DFT results

AlBa₄Si₃ in C2/m / r²SCAN / spin polarization P of the electric current (P < 0 for minority spin) 0.0 % / lowest plasma frequency ωp along any direction 0.85 eV / free-carrier plasma frequency along the direction where it is highest 1.80 eV / resistivity × mean free path (ρλ) 60.2 10⁻¹⁶ Ω m² / ρλ along the best axis 44.8 10⁻¹⁶ Ω m² / worst-axis ρλ product 148.7 10⁻¹⁶ Ω m²
B20 CoGe in P213 / r²SCAN / spin polarization P of the electric current (P < 0 for minority spin) 0.0 % / lowest plasma frequency ωp along any direction 0.95 eV / free-carrier plasma frequency along the direction where it is highest 0.95 eV / resistivity × mean free path (ρλ) 85.5 10⁻¹⁶ Ω m² / ρλ along the best axis 85.5 10⁻¹⁶ Ω m² / worst-axis ρλ product 85.5 10⁻¹⁶ Ω m²
BaGaMg in P6̄2m / r²SCAN / spin polarization P of the electric current (P < 0 for minority spin) 0.0 % / lowest plasma frequency ωp along any direction 1.36 eV / free-carrier plasma frequency along the direction where it is highest 1.62 eV / resistivity × mean free path (ρλ) 68.3 10⁻¹⁶ Ω m² / ρλ along the best axis 52.7 10⁻¹⁶ Ω m² / worst-axis ρλ product 80.2 10⁻¹⁶ Ω m²
TiRe2 in P-3m1 / r²SCAN / spin polarization P of the electric current (P < 0 for minority spin) 0.0 % / lowest plasma frequency ωp along any direction 6.46 eV / free-carrier plasma frequency along the direction where it is highest 6.91 eV / mean resistivity scaling figure of merit ρ0λ 8.0 10⁻¹⁶ Ω m² / ρλ along the best axis 7.6 10⁻¹⁶ Ω m² / worst-axis ρλ product 8.2 10⁻¹⁶ Ω m²
Sc2NiB2 in Cmmm / r²SCAN / spin polarization P of the electric current (P < 0 for minority spin) 0.0 % / lowest plasma frequency ωp along any direction 2.77 eV / free-carrier plasma frequency along the direction where it is highest 5.46 eV / resistivity × mean free path (ρλ) 11.0 10⁻¹⁶ Ω m² / ρλ along the best axis 8.1 10⁻¹⁶ Ω m² / worst-axis ρλ product 31.1 10⁻¹⁶ Ω m²
C₅Ca₄Ni₃ in C2/m / r2SCAN+rVV10 / spin polarization P of the electric current (P < 0 for minority spin) 0.0 % / RMS Fermi velocity vF,rms 2.73 10⁵ m/s / lowest plasma frequency ωp along any direction 0.98 eV / resistivity × mean free path (ρλ) 54.6 10⁻¹⁶ Ω m² / ρλ along the best axis 37.3 10⁻¹⁶ Ω m² / worst-axis ρλ product 154.5 10⁻¹⁶ Ω m²
delta-Ni₃Sb / r²SCAN / spin polarization P of the electric current (P < 0 for minority spin) 0.0 % / lowest plasma frequency ωp along any direction 4.17 eV / free-carrier plasma frequency along the direction where it is highest 5.79 eV / resistivity × mean free path (ρλ) 8.8 10⁻¹⁶ Ω m² / ρλ along the best axis 6.8 10⁻¹⁶ Ω m² / worst-axis ρλ product 12.0 10⁻¹⁶ Ω m²
Ba₃IrN₃ in P6₃/m / GGA-PBEsol / spin polarization P of the electric current (P < 0 for minority spin) 0.0 % / largest minus smallest principal plasma frequency 2.86 eV
mitrofanovite Pt₃Te₄ / r2SCAN+rVV10 / spin polarization P of the electric current (P < 0 for minority spin) 0.0 % / RMS Fermi velocity vF,rms 7.77 10⁵ m/s / lowest plasma frequency ωp along any direction 3.06 eV / resistivity × mean free path (ρλ) 19.8 10⁻¹⁶ Ω m² / ρλ along the best axis 15.8 10⁻¹⁶ Ω m² / worst-axis ρλ product 40.7 10⁻¹⁶ Ω m²
Sr2IrN3 in Immm / r²SCAN / spin polarization P of the electric current (P < 0 for minority spin) 0.0 % / lowest plasma frequency ωp along any direction 1.05 eV / maximum ωp along any direction with the r2SCAN meta-GGA 5.53 eV / resistivity × mean free path (ρλ) 15.2 10⁻¹⁶ Ω m² / ρλ along the best axis 6.8 10⁻¹⁶ Ω m² / worst-axis ρλ product 83.2 10⁻¹⁶ Ω m²
RePt4 in I4/m / r²SCAN / spin polarization P of the electric current (P < 0 for minority spin) 0.0 % / lowest plasma frequency ωp along any direction 3.73 eV / free-carrier plasma frequency along the direction where it is highest 4.47 eV / resistivity × mean free path (ρλ) 13.3 10⁻¹⁶ Ω m² / ρλ along the best axis 10.7 10⁻¹⁶ Ω m² / worst-axis ρλ product 15.2 10⁻¹⁶ Ω m²
La2ThB6C3 in R-3m / r2SCAN+rVV10 / spin polarization P of the electric current (P < 0 for minority spin) 0.0 % / RMS Fermi velocity vF,rms 5.71 10⁵ m/s / lowest plasma frequency ωp along any direction 3.21 eV / resistivity × mean free path (ρλ) 18.0 10⁻¹⁶ Ω m² / ρλ along the best axis 15.5 10⁻¹⁶ Ω m² / worst-axis ρλ product 26.8 10⁻¹⁶ Ω m²
AlCaPd in Cmcm / r²SCAN / spin polarization P of the electric current (P < 0 for minority spin) 0.0 %
Co₃Ge₄ in I4₁22 / r²SCAN / spin polarization P of the electric current (P < 0 for minority spin) 99 % / lowest plasma frequency ωp along any direction 2.37 eV / free-carrier plasma frequency along the direction where it is highest 2.69 eV / resistivity × mean free path (ρλ) 30.1 10⁻¹⁶ Ω m² / ρλ along the best axis 27.9 10⁻¹⁶ Ω m² / worst-axis ρλ product 35.6 10⁻¹⁶ Ω m²
CNb₂P MAX phase / r²SCAN / spin polarization P of the electric current (P < 0 for minority spin) 0.0 %
Ge₂LiSr in Pnma / r2SCAN+rVV10 / spin polarization P of the electric current (P < 0 for minority spin) 0.0 % / RMS Fermi velocity vF,rms 4.01 10⁵ m/s / lowest plasma frequency ωp along any direction 1.84 eV / resistivity × mean free path (ρλ) 30.0 10⁻¹⁶ Ω m² / ρλ along the best axis 17.0 10⁻¹⁶ Ω m² / worst-axis ρλ product 57.2 10⁻¹⁶ Ω m²
BaPPd in P2₁3 / r²SCAN / spin polarization P of the electric current (P < 0 for minority spin) 0.0 % / lowest plasma frequency ωp along any direction 1.53 eV / free-carrier plasma frequency along the direction where it is highest 1.53 eV / resistivity × mean free path (ρλ) 62.6 10⁻¹⁶ Ω m² / ρλ along the best axis 62.6 10⁻¹⁶ Ω m² / worst-axis ρλ product 62.6 10⁻¹⁶ Ω m²
CsGa₂Ge₃SnTe₂ in Amm2 / r²SCAN / spin polarization P of the electric current (P < 0 for minority spin) 0.0 % / lowest plasma frequency ωp along any direction 0.51 eV / free-carrier plasma frequency along the direction where it is highest 3.29 eV / resistivity × mean free path (ρλ) 57.2 10⁻¹⁶ Ω m² / ρλ along the best axis 26.6 10⁻¹⁶ Ω m² / RMS Fermi velocity vF,rms 5.29 10⁵ m/s